{"formula": "Y2Se3", "sg": "C2/m", "case": "electrons", "xc": "HSE06+SOC", "S at carrier concentration 1e+18 cm⁻³ and T = 900 K [uV/K]": -633, "S at carrier concentration 1e+19 cm⁻³ and T = 900 K [uV/K]": -435, "S at carrier concentration 1e+20 cm⁻³ and T = 900 K [uV/K]": -242, "S at carrier concentration 1e+21 cm⁻³ and T = 900 K [uV/K]": -82}
{"formula": "In₄Rh₅Mn", "sg": "P4/mmm, no. 123", "xc": "DFT-r2SCAN", "magnetic moment [μB per atom]": 0.47}